[r2SCAN+rVV10 with HSE06 band edges] SrCaSe2 (P4/nmm), interstitial Se: photoluminescence linewidth at 300 K for recombination of a conduction-band electron with the defect in charge state +1 = 0.33 eV
[r2SCAN with HSE06 band edges] monoclinic yttrium aluminum nitride (YAl3N4) (Cm, monoclinic), Ni_{i} (remark: further charges may be stable): photoluminescence linewidth at 300 K for recombination of a conduction-band electron with the defect in charge state +1 = 0.53 eV
[r2SCAN with HSE06 band edges] orthorhombic BaF2, Na_{Ba} (remark: further charges may be stable): photoluminescence linewidth at 300 K for recombination of a conduction-band electron with the defect in charge state 0 = 1.00 eV
[r2SCAN with HSE06 band edges] monoclinic aluminum vanadium oxide (AlVO4) (C2/m, monoclinic), Mo_{V} (remark: further charges may be stable): 300 K emission peak width (FWHM) for capture of a VBM hole by the 0 charge state = 0.61 eV
[DFT-HSE06] benitoite-type BaSi4O9, V_{Ba}: photoluminescence linewidth at 300 K for recombination of a conduction-band electron with the defect in charge state -1 = 0.86 eV
[DD-RSH-CAM] cubic La2O3 (Ia-3, cubic), V_{O}: 300 K emission peak width (FWHM) for capture of a VBM hole by the +1 charge state = 0.55 eV
[r2SCAN+rVV10 with HSE06 band edges] CaAl2Si2-type BaMg2As2, As_{i} (remark: further charges may be stable): 300 K emission peak width (FWHM) for capture of a VBM hole by the 0 charge state = 0.36 eV